Calculated properties

When Sr2ZrSe4 (space group Pnma, orthorhombic) is calculated with r²SCAN, the volume of the conventional unit cell (28 atoms) is 796.6 Å³.
We ran r²SCAN on stishovite (silicon dioxide) and found that its volume of the conventional unit cell (Z = 2) is 46.73 Å³.
We ran HSE06 on FeSi-type OsSi (space group P213) and found that its volume of the conventional unit cell is 106.5 Å³ and its number of atoms in the cell is 8.
When Na3YCl6 (space group Fm-3m) is calculated with r²SCAN, the volume of the conventional unit cell is 1155 Å³ and the number of atoms in the cell is 40.
We ran r²SCAN+rVV10 on Na3Nb2O4 (space group P-3m1, trigonal) and found that its volume of the conventional unit cell is 112.0 Å³ and its number of formula units Z is 1.
When LuCrF5 (space group P-1, triclinic) is calculated with r²SCAN+U+rVV10, the volume of the conventional unit cell (Z = 1) is 107.2 Å³ and the volume per atom is 15.31 Å³.
We ran HSE06 on CrMo2Pt6Zn3 (space group Cmmm, orthorhombic) (remark: not the ground state) and found that its volume of the conventional unit cell is 351.7 Å³ and its number of formula units Z is 2.
We ran HISS on Ta3Ge5As (space group C2, monoclinic) and found that its volume of the conventional unit cell (Z = 2) is 284.5 Å³.
We ran PBEsol on Sn2ZnN (space group C2/m) and found that its volume of the conventional unit cell (Z = 2) is 141.2 Å³.
When Cu2CdGeSe2Te2 (space group P1, triclinic) is calculated with r²SCAN, the volume of the conventional unit cell is 206.4 Å³ and the number of atoms in the cell is 8.
We ran HSE06+D3 on FeReF7 (space group C2/c) and found that its volume of the conventional unit cell is 571.3 Å³ and its number of formula units Z is 4.
We ran r²SCAN+D4 on Bi8Te3 (space group R-3m, rhombohedral) and found that its volume of the conventional unit cell (hexagonal axes) is 1170 Å³ and its number of atoms in the cell is 33.
We ran PBEsol on AgTlS (space group Pnma) and found that its volume of the conventional unit cell (12 atoms) is 275.7 Å³.
When NiCu3 (space group C2/m, monoclinic) is calculated with EAM (force field), the volume of the conventional unit cell (8 atoms) is 92.77 Å³.
When NaCaLuF6 (space group P3, trigonal) is calculated with PBEsol, the volume of the conventional unit cell is 106.5 Å³ and the number of atoms in the cell is 9.
We ran revTPSS on Ni17B8 (space group Fm-3m, cubic) and found that its volume of the conventional unit cell (Z = 4) is 925.0 Å³.